Computed values

Compound	Symmetry	Functional	Remark	Result
B2 Ca1 La1 Ni2 Pt6	Cmmm	r2SCAN meta-GGA	-	44 component of the elastic stiffness tensor in Voigt notation 62.8 GPa; 55 component of the elastic stiffness tensor in Voigt notation 59.1 GPa; 66 component of the elastic stiffness tensor in Voigt notation 84.4 GPa
C₄H₆N₄O	P2₁/c	r2SCAN+rVV10	-	44 component of the elastic stiffness tensor in Voigt notation 9.2 GPa; 55 component of the elastic stiffness tensor in Voigt notation 11.2 GPa; 66 component of the elastic stiffness tensor in Voigt notation 13.3 GPa; 15 component of the elastic stiffness tensor in Voigt notation 3.6 GPa; 25 component of the elastic stiffness tensor in Voigt notation -1.3 GPa; 35 component of the elastic stiffness tensor in Voigt notation 11.6 GPa
Co2 Sc8 Sn1	C2/m	r2SCAN meta-GGA	elastically unstable	11 component of the elastic stiffness tensor in Voigt notation 109 GPa; 12 component of the elastic stiffness tensor in Voigt notation 47.5 GPa; 13 component of the elastic stiffness tensor in Voigt notation 51.2 GPa; 22 component of the elastic stiffness tensor in Voigt notation 126 GPa; 23 component of the elastic stiffness tensor in Voigt notation 45.1 GPa; 33 component of the elastic stiffness tensor in Voigt notation 97.0 GPa
Al4 Au1 Si2 Y1	R-3m	r2SCAN meta-GGA	-	11 component of the elastic stiffness tensor in Voigt notation 178 GPa; 12 component of the elastic stiffness tensor in Voigt notation 66.7 GPa; 13 component of the elastic stiffness tensor in Voigt notation 50.1 GPa; 33 component of the elastic stiffness tensor in Voigt notation 165 GPa; 44 component of the elastic stiffness tensor in Voigt notation 54.7 GPa; 14 component of the elastic stiffness tensor in Voigt notation 12.5 GPa
Cu1 Mg1 Ni1	Imma	r2SCAN meta-GGA	-	11 component of the elastic stiffness tensor in Voigt notation 200 GPa; 12 component of the elastic stiffness tensor in Voigt notation 74.8 GPa; 13 component of the elastic stiffness tensor in Voigt notation 87.8 GPa; 22 component of the elastic stiffness tensor in Voigt notation 188 GPa; 23 component of the elastic stiffness tensor in Voigt notation 99.3 GPa; 33 component of the elastic stiffness tensor in Voigt notation 177 GPa
Al1 Fe8 Zr3	R3m	r2SCAN meta-GGA	-	11 component of the elastic stiffness tensor in Voigt notation 255 GPa; 12 component of the elastic stiffness tensor in Voigt notation 89.9 GPa; 13 component of the elastic stiffness tensor in Voigt notation 79.2 GPa; 33 component of the elastic stiffness tensor in Voigt notation 264 GPa; 44 component of the elastic stiffness tensor in Voigt notation 72.4 GPa; 14 component of the elastic stiffness tensor in Voigt notation -13.4 GPa
C₉H₈N₂O₆	P-1	r2SCAN+rVV10	-	45 component of the elastic stiffness tensor in Voigt notation 7.6 GPa; 46 component of the elastic stiffness tensor in Voigt notation -9.5 GPa; 56 component of the elastic stiffness tensor in Voigt notation -4.8 GPa
Mo2 V13	P-1	r2SCAN meta-GGA	-	24 component of the elastic stiffness tensor in Voigt notation -9.1 GPa; 25 component of the elastic stiffness tensor in Voigt notation -17.9 GPa; 26 component of the elastic stiffness tensor in Voigt notation 16.5 GPa; 34 component of the elastic stiffness tensor in Voigt notation 20.5 GPa; 35 component of the elastic stiffness tensor in Voigt notation -1.2 GPa; 36 component of the elastic stiffness tensor in Voigt notation -14.6 GPa
ordered MgRuSn₀.₅Ge₀.₅	P4mm	r2SCAN meta-GGA	-	11 component of the elastic stiffness tensor in Voigt notation 164 GPa; 12 component of the elastic stiffness tensor in Voigt notation 37.6 GPa; 13 component of the elastic stiffness tensor in Voigt notation 57.0 GPa; 33 component of the elastic stiffness tensor in Voigt notation 144 GPa; 44 component of the elastic stiffness tensor in Voigt notation 28.7 GPa; 66 component of the elastic stiffness tensor in Voigt notation 66.1 GPa
As1 C2 Ge1 V4	P-6m2	r2SCAN meta-GGA	-	11 component of the elastic stiffness tensor in Voigt notation 306 GPa; 12 component of the elastic stiffness tensor in Voigt notation 130 GPa; 13 component of the elastic stiffness tensor in Voigt notation 165 GPa; 33 component of the elastic stiffness tensor in Voigt notation 298 GPa; 44 component of the elastic stiffness tensor in Voigt notation 164 GPa
yttrium(III) chloride	C2/m	r2SCAN+rVV10	-	11 component of the elastic stiffness tensor in Voigt notation 29.3 GPa; 12 component of the elastic stiffness tensor in Voigt notation 16.6 GPa; 13 component of the elastic stiffness tensor in Voigt notation 4.2 GPa; 22 component of the elastic stiffness tensor in Voigt notation 30.4 GPa; 23 component of the elastic stiffness tensor in Voigt notation 3.9 GPa; 33 component of the elastic stiffness tensor in Voigt notation 16.9 GPa
Ti3Ni3PdAs4	Pm	r2SCAN meta-GGA	-	46 component of the elastic stiffness tensor in Voigt notation 0.1 GPa
In2 S3 Si1	P-1	r2SCAN+rVV10	-	11 component of the elastic stiffness tensor in Voigt notation 32.8 GPa; 12 component of the elastic stiffness tensor in Voigt notation 9.9 GPa; 13 component of the elastic stiffness tensor in Voigt notation 10.9 GPa; 22 component of the elastic stiffness tensor in Voigt notation 30.3 GPa; 23 component of the elastic stiffness tensor in Voigt notation 9.9 GPa; 33 component of the elastic stiffness tensor in Voigt notation 44.2 GPa
C2 Ge1 Nb4 P1	P-6m2	r2SCAN meta-GGA	-	11 component of the elastic stiffness tensor in Voigt notation 335 GPa; 12 component of the elastic stiffness tensor in Voigt notation 145 GPa; 13 component of the elastic stiffness tensor in Voigt notation 167 GPa; 33 component of the elastic stiffness tensor in Voigt notation 334 GPa; 44 component of the elastic stiffness tensor in Voigt notation 187 GPa
Au6 Pd1 Sc1	C2/m	r2SCAN meta-GGA	-	11 component of the elastic stiffness tensor in Voigt notation 194 GPa; 12 component of the elastic stiffness tensor in Voigt notation 139 GPa; 13 component of the elastic stiffness tensor in Voigt notation 117 GPa; 22 component of the elastic stiffness tensor in Voigt notation 176 GPa; 23 component of the elastic stiffness tensor in Voigt notation 125 GPa; 33 component of the elastic stiffness tensor in Voigt notation 204 GPa
Ba1 Cu1 La1 Se3	Cmcm	r2SCAN+rVV10	-	44 component of the elastic stiffness tensor in Voigt notation 4.3 GPa; 55 component of the elastic stiffness tensor in Voigt notation 28.7 GPa; 66 component of the elastic stiffness tensor in Voigt notation 37.7 GPa
Co1 Ga3 Sc1	Pm-3m	r2SCAN meta-GGA	-	11 component of the elastic stiffness tensor in Voigt notation 166 GPa; 12 component of the elastic stiffness tensor in Voigt notation 77.6 GPa; 44 component of the elastic stiffness tensor in Voigt notation 80.5 GPa
Ag1 Ga3 La1	I-4m2	r2SCAN meta-GGA	-	11 component of the elastic stiffness tensor in Voigt notation 134 GPa; 12 component of the elastic stiffness tensor in Voigt notation 46.3 GPa; 13 component of the elastic stiffness tensor in Voigt notation 59.3 GPa; 33 component of the elastic stiffness tensor in Voigt notation 137 GPa; 44 component of the elastic stiffness tensor in Voigt notation 52.5 GPa; 66 component of the elastic stiffness tensor in Voigt notation 44.0 GPa
scandium aluminate	P2₁/m	r2SCAN meta-GGA	-	11 component of the elastic stiffness tensor in Voigt notation 241 GPa; 12 component of the elastic stiffness tensor in Voigt notation 96.7 GPa; 13 component of the elastic stiffness tensor in Voigt notation 114 GPa; 22 component of the elastic stiffness tensor in Voigt notation 279 GPa; 23 component of the elastic stiffness tensor in Voigt notation 123 GPa; 33 component of the elastic stiffness tensor in Voigt notation 258 GPa
Ni1 O4 V1	Cm	r2SCAN+U	-	46 component of the elastic stiffness tensor in Voigt notation -36.6 GPa
Cr1 P2 Rh1 Sr1	I-4m2	r2SCAN meta-GGA	-	11 component of the elastic stiffness tensor in Voigt notation 180 GPa; 12 component of the elastic stiffness tensor in Voigt notation 55.0 GPa; 13 component of the elastic stiffness tensor in Voigt notation 56.3 GPa; 33 component of the elastic stiffness tensor in Voigt notation 89.2 GPa; 44 component of the elastic stiffness tensor in Voigt notation 32.2 GPa; 66 component of the elastic stiffness tensor in Voigt notation 75.0 GPa
YRhTe	F-43m	r2SCAN meta-GGA	-	11 component of the elastic stiffness tensor in Voigt notation 178 GPa; 12 component of the elastic stiffness tensor in Voigt notation 69.9 GPa; 44 component of the elastic stiffness tensor in Voigt notation 45.8 GPa
Ni1 Rh1 Zn2	Fm-3m	r2SCAN meta-GGA	-	11 component of the elastic stiffness tensor in Voigt notation 233 GPa; 12 component of the elastic stiffness tensor in Voigt notation 159 GPa; 44 component of the elastic stiffness tensor in Voigt notation 108 GPa
C₁₆H₁₀FNOS	P-1	r2SCAN+rVV10	-	11 component of the elastic stiffness tensor in Voigt notation 16.9 GPa; 12 component of the elastic stiffness tensor in Voigt notation 8.3 GPa; 13 component of the elastic stiffness tensor in Voigt notation 10.7 GPa; 22 component of the elastic stiffness tensor in Voigt notation 16.2 GPa; 23 component of the elastic stiffness tensor in Voigt notation 10.6 GPa; 33 component of the elastic stiffness tensor in Voigt notation 23.8 GPa
Cr6 P4 Ti1	P-6m2	r2SCAN meta-GGA	-	11 component of the elastic stiffness tensor in Voigt notation 294 GPa; 12 component of the elastic stiffness tensor in Voigt notation 92.8 GPa; 13 component of the elastic stiffness tensor in Voigt notation 85.7 GPa; 33 component of the elastic stiffness tensor in Voigt notation 199 GPa; 44 component of the elastic stiffness tensor in Voigt notation 115 GPa
Cu1 Fe2 Ni2	C2/m	r2SCAN meta-GGA	-	11 component of the elastic stiffness tensor in Voigt notation 302 GPa; 12 component of the elastic stiffness tensor in Voigt notation 174 GPa; 13 component of the elastic stiffness tensor in Voigt notation 108 GPa; 22 component of the elastic stiffness tensor in Voigt notation 232 GPa; 23 component of the elastic stiffness tensor in Voigt notation 143 GPa; 33 component of the elastic stiffness tensor in Voigt notation 291 GPa
Ni1 O8 P2 Sr2	P2₁/c	r2SCAN+U	-	11 component of the elastic stiffness tensor in Voigt notation 151 GPa; 12 component of the elastic stiffness tensor in Voigt notation 48.2 GPa; 13 component of the elastic stiffness tensor in Voigt notation 56.6 GPa; 22 component of the elastic stiffness tensor in Voigt notation 113 GPa; 23 component of the elastic stiffness tensor in Voigt notation 54.4 GPa; 33 component of the elastic stiffness tensor in Voigt notation 139 GPa
Ca3 Ni1 Pd8	R-3m	r2SCAN meta-GGA	-	11 component of the elastic stiffness tensor in Voigt notation 185 GPa; 12 component of the elastic stiffness tensor in Voigt notation 83.5 GPa; 13 component of the elastic stiffness tensor in Voigt notation 71.0 GPa; 33 component of the elastic stiffness tensor in Voigt notation 203 GPa; 44 component of the elastic stiffness tensor in Voigt notation 37.4 GPa; 14 component of the elastic stiffness tensor in Voigt notation 6.7 GPa
BaMg2AgAu	I4mm	r2SCAN meta-GGA	-	11 component of the elastic stiffness tensor in Voigt notation 59.9 GPa; 12 component of the elastic stiffness tensor in Voigt notation 34.6 GPa; 13 component of the elastic stiffness tensor in Voigt notation 35.3 GPa; 33 component of the elastic stiffness tensor in Voigt notation 62.0 GPa; 44 component of the elastic stiffness tensor in Voigt notation 20.8 GPa; 66 component of the elastic stiffness tensor in Voigt notation 18.6 GPa
Ge1 S2 V1	P6₃/mmc	r2SCAN meta-GGA	-	11 component of the elastic stiffness tensor in Voigt notation 165 GPa; 12 component of the elastic stiffness tensor in Voigt notation 51.6 GPa; 13 component of the elastic stiffness tensor in Voigt notation 23.3 GPa; 33 component of the elastic stiffness tensor in Voigt notation 217 GPa; 44 component of the elastic stiffness tensor in Voigt notation 21.6 GPa
O25 Ta9 V1	I-4	r2SCAN meta-GGA	-	16 component of the elastic stiffness tensor in Voigt notation -66.6 GPa
β-tantalum oxynitride	P2₁/c	r2SCAN meta-GGA	-	44 component of the elastic stiffness tensor in Voigt notation 112 GPa; 55 component of the elastic stiffness tensor in Voigt notation 120 GPa; 66 component of the elastic stiffness tensor in Voigt notation 174 GPa; 15 component of the elastic stiffness tensor in Voigt notation 54.9 GPa; 25 component of the elastic stiffness tensor in Voigt notation -9.2 GPa; 35 component of the elastic stiffness tensor in Voigt notation -30.3 GPa